| formula | space group | method | cell volume per atom [Å3/atom] |
|---|---|---|---|
| La6RuIrAu2 | P21/c | DFT (r2SCAN) | 31 |
| tetragonal FeNiPd6 | P4/mmm, #123 | DFT (r2SCAN) | 14 |
| tetragonal Cd2P4SiSn | I-4, #82 | r2SCANh | 23 |
| half-Heusler CdLiSb | - | r2SCAN+rVV10 | 24 |